DFT results

Formula & Space group & System & Functional & Remark & Result \\
\hline
LaMnF5 & C2/c & - & PBEsol+DMFT & not the ground state & long-time d-shell moment in the paramagnet (maximum over sites) 4.916 Bohr magnetons; largest instantaneous d-shell magnetic moment 4.925 Bohr magnetons \\
Zr$_2$VGa$_3$ & R$\bar{3}$m & - & PBEsol+DMFT & - & long-time d-shell moment in the paramagnet (maximum over sites) 0.872 Bohr magnetons; largest instantaneous d-shell magnetic moment 2.096 Bohr magnetons; quasiparticle mass renormalisation 1.514 \\
CaCoAuSiGe & P-4m2 & 2 + 2 superlattice & PBEsol+DMFT & - & long-time d-shell moment in the paramagnet (maximum over sites) 0.714 Bohr magnetons; largest instantaneous d-shell magnetic moment 1.504 Bohr magnetons; quasiparticle mass renormalisation 2.097 \\
VCrPt$_4$ & Pmmm & ε_[010] = -3%, uniaxial & PBEsol+DMFT & - & long-time d-shell moment in the paramagnet (maximum over sites) 2.568 Bohr magnetons; largest instantaneous d-shell magnetic moment 3.125 Bohr magnetons \\
FePt$_2$Ga & I4/mmm & - & PBEsol+DMFT & - & long-time d-shell moment in the paramagnet (maximum over sites) 2.691 Bohr magnetons; largest instantaneous d-shell magnetic moment 2.847 Bohr magnetons \\
manganese metal & P6$_3$/mmc & optimized at 10 GPa from an initial P63/mmc cell & PBEsol+DMFT & - & long-time d-shell moment in the paramagnet (maximum over sites) 0.381 Bohr magnetons; largest instantaneous d-shell magnetic moment 2.025 Bohr magnetons; quasiparticle mass renormalisation 1.516 \\
TiPtS$_2$Se$_2$ & C2/m & constrained to the SnPtS$_2$Se$_2$ lattice & PBEsol+DMFT & - & long-time d-shell moment in the paramagnet (maximum over sites) 0.000 Bohr magnetons; largest instantaneous d-shell magnetic moment 1.412 Bohr magnetons \\
quaternary Heusler MnRhCoSn & F-43m & - & PBEsol+DMFT & - & long-time d-shell moment in the paramagnet (maximum over sites) 3.756 Bohr magnetons; largest instantaneous d-shell magnetic moment 3.877 Bohr magnetons \\
ferroelectric LN & - & - & PBEsol+DMFT & - & long-time d-shell moment in the paramagnet (maximum over sites) 0.019 Bohr magnetons; largest instantaneous d-shell magnetic moment 1.359 Bohr magnetons \\
Ta$_5$Mo & P4/mmm & - & PBEsol+DMFT & - & long-time d-shell moment in the paramagnet (maximum over sites) 0.119 Bohr magnetons; largest instantaneous d-shell magnetic moment 1.721 Bohr magnetons; quasiparticle mass renormalisation 1.020 \\
NbNi$_4$P$_2$ & P4$_2$/mnm & (001) surface plane, 3.5 Å thick film & PBEsol+DMFT & - & long-time d-shell moment in the paramagnet (maximum over sites) 0.120 Bohr magnetons; largest instantaneous d-shell magnetic moment 1.740 Bohr magnetons; quasiparticle mass renormalisation 1.522 \\
TiIrAl$_3$ & Pm$\bar{3}$m & - & PBEsol+DMFT & - & long-time d-shell moment in the paramagnet (maximum over sites) 0.625 Bohr magnetons; largest instantaneous d-shell magnetic moment 1.756 Bohr magnetons \\